r²SCAN+rVV10 run on rhombohedral Y4Se3 (R-3m, no. 166) finished: density of electronic states at εF = 0.43 per eV per atom
r²SCAN run on orthorhombic Y4InSnO (Cmcm, no. 63) finished: density of electronic states at εF = 0.61 per eV per atom
r²SCAN+U run on rhombohedral SnV6O12 (R-3, no. 148) finished: density of electronic states at εF = 0.25 per eV per atom
r²SCAN run on rhombohedral Nb3CrFe8 (R3m, no. 160) finished: density of electronic states at εF = 0.64 per eV per atom
r²SCAN run on orthorhombic WCr2B4 (Immm, no. 71) finished: density of electronic states at εF = 0.29 per eV per atom
r²SCAN run on monoclinic MnPt8Zn2 (C2/m, no. 12) finished: density of electronic states at εF = 0.63 per eV per atom
r²SCAN+rVV10 run on rhombohedral Na3InU3Se8 (R-3m, no. 166) finished: density of electronic states at εF = 0.26 per eV per atom
r²SCAN run on NiGeSe (Pca21) finished: density of electronic states at εF = 0.049 per eV per atom